At the PET-OMat-S (machine-learned potential) level, FePt (space group P4/nmm, No. 129) shows a cell volume (4 atoms) of 55.80 Å³.

According to r2SCAN, In6TaVO8 (space group Pmm2, No. 25) has a cell volume (16 atoms) of 307.8 Å³ and a volume per atom of 19.24 Å³.